r2SCAN+rVV10 predicts that C12H13ClN2OS in P-1 has an electron mass 2° off the a-axis of 7.1 m0, an effective electron mass at 9° to the ab-plane normal of 18 m0 and an electron effective mass at 10° from the b axis of 47 m0.
r2SCAN predicts that Ca3Pt2P4 in C2/m has a mean Bader atomic volume of calcium of 13.1 Å3, a mean Bader atomic volume of platinum of 25.5 Å3 and a mean Bader atomic volume of phosphorus of 21.1 Å3.